Q: What does DFT-r2SCAN give for ordered BeHg0.5Zn0.5Te0.5Se1.5 (Cm) ((001) in-plane biaxial strain of +0.8%)?
A: The longest Be–X distance (X = first-shell neighbor) is 2.510 Å and the strain component in the direction normal to (001) is -0.722 %.